Q: What does r2SCAN give for Ni48Zr27P25 glass (at.%) (remark: a learned potential made the glass; not converged)?
A: The Seebeck coefficient at 300 K is 1.5 μV K⁻¹.